Calculated properties

formula	functional	remark	result
glassy Si0.79Zr0.16Al0.05O0.87N0.74	r2SCAN+rVV10	a learned potential made the glass	phonon heat capacity C_v(100 K) in the harmonic approximation 0.193 kJ/(kg K); phonon heat capacity C_v(150 K) in the harmonic approximation 0.326 kJ/(kg K); phonon heat capacity C_v(200 K) in the harmonic approximation 0.443 kJ/(kg K); phonon heat capacity C_v(250 K) in the harmonic approximation 0.543 kJ/(kg K); phonon heat capacity C_v(300 K) in the harmonic approximation 0.626 kJ/(kg K); phonon heat capacity C_v(400 K) in the harmonic approximation 0.748 kJ/(kg K)
glassy Ta2O5-ZrO2-Y2O3 (molar ratio 30.1:60.1:9.8)	r2SCAN+rVV10	a learned potential made the glass	phonon heat capacity C_v(500 K) in the harmonic approximation 0.425 kJ/(kg K); phonon heat capacity C_v(600 K) in the harmonic approximation 0.440 kJ/(kg K)
glassy Sb36Se36Ge28	r2SCAN+rVV10	a learned potential made the glass	phonon heat capacity C_v(500 K) in the harmonic approximation 0.265 kJ/(kg K); phonon heat capacity C_v(600 K) in the harmonic approximation 0.267 kJ/(kg K)
glassy C46Si54 (ρ = 2.253 g/cm³)	r2SCAN+rVV10	a learned potential made the glass	phonon heat capacity C_v(500 K) in the harmonic approximation 0.997 kJ/(kg K); phonon heat capacity C_v(600 K) in the harmonic approximation 1.05 kJ/(kg K)